DFT results

| Formula | Space group | Case | Theory | Remark | Result |
|---|---|---|---|---|---|
| La4ZrSn3 | I4/mcm | - | r2SCAN | - | intraband plasma frequency 2.13 eV; rms band velocity at the Fermi level 2.75 ×10⁵ m/s; ρλ 33.2 ×10⁻¹⁶ Ω m²; lowest free-carrier plasma energy 1.83 eV; largest principal value of ω_p 2.64 eV; ρλ product along the best axis 24.4 ×10⁻¹⁶ Ω m² |
| Cu₅Zr | P6/mmm, no. 191 | - | r2SCAN | - | mean Zr Bader volume 15.1 Å3; mean Cu Bader volume 13.3 Å3 |
| B-type O₇Si₂Tb₂(001) | - | outermost layer O, subsurface 2 O, from the bulk band edges | r2SCAN | 4f levels left out | conduction band minimum below the vacuum level 1.20 eV |
| P2/c MgWO4(110) on F-43m InP(110) | - | - | r²SCAN+rVV10 with HSE06 band edges | - | valence band offset E_v(MgWO₄) − E_v(InP) -3.06 eV; conduction band offset E_c(MgWO₄) − E_c(InP) 0.372 eV |
| ordered CdS₀.₂₅Se₀.₇₅ | Pm, no. 6 | (001)-plane biaxial strain: -0.8% | PET-OMat-S (machine-learned potential) | - | minimum optical phonon frequency ω_min at the Γ point (imaginary modes negative) 35.01 1/cm |
| K₂O₁₂P₄Yb | I4̄, no. 82 | - | r2SCAN | - | ab-plane effective electron mass 0.55 m_e; electron m* (∥ c) 0.61 m_e |
| β-Ga2Se3 | Cc | - | r2SCAN | - | average phonon frequency of the Ga atoms 174 1/cm; average phonon frequency of the Se atoms 149 1/cm |
| AgO₄S | I4̄, no. 82 | - | r2SCAN | - | net magnetization 0.00 μ_B/atom |
| F₆MnZn | R3̄, no. 148 | - | r²SCAN+U | - | shear modulus 34.0 GPa; Young's modulus of elasticity 77.8 GPa; Poisson's ratio 0.14; density 4.16 g/cm3; bulk modulus of elasticity 31.8 GPa; universal anisotropy index A^U 2.5 |
| kesterite-type Cu₂GeTe₄Zn | - | - | r²SCAN+rVV10 | - | per-axis rms displacement of Cu atoms from equilibrium at 0 K 0.051 angstrom; per-axis rms displacement of Zn atoms from equilibrium at 0 K 0.049 angstrom; per-axis rms displacement of Ge atoms from equilibrium at 0 K 0.043 angstrom; per-axis rms displacement of Te atoms from equilibrium at 0 K 0.039 angstrom |
| Sn8Ge3Si5 | Pm | - | PET-OMAD-S (machine-learned potential) | - | minimum optical phonon frequency ω_min at the Γ point (imaginary modes negative) 27.81 1/cm |
| KSbO3 | Fd-3m | - | r2SCAN | - | energy above the ground-state hull 20 meV/atom; E_coh 4.15 eV atom⁻¹; density 4.81 g/cm3; formation energy with SOC -1.758 eV atom⁻¹ |